First-principles data

At the r²SCAN+rVV10 level, tetragonal CdMoTeO6 (P-42_1m) shows a volume of the conventional unit cell (Z = 2) of 248.9 Å³ and a volume per atom of 13.83 Å³. At the HSE06 level, tetragonal Au3AsSe4 (I-42m) shows a volume of the conventional unit cell of 408.7 Å³ and a number of atoms in the cell of 16.